Simulation summary

At the r²SCAN level, ScHf2TaC4 (space group P2/m) shows a rigidity modulus of 192 GPa, a Young's modulus of 458 GPa, a Poisson's ratio ν of 0.19, a theoretical density of 10.9 g cm⁻³, a modulus of hydrostatic compression of 247 GPa and a Ranganathan–Ostoja-Starzewski anisotropy index of 0.02.
According to EAM (force field), TiAl3-type Pd3Ta (+3.6% uniaxial strain along [100], other dimensions held) has a lowest Γ-point phonon frequency excluding acoustic modes (imaginary reported as negative) of 87.52 cm⁻¹.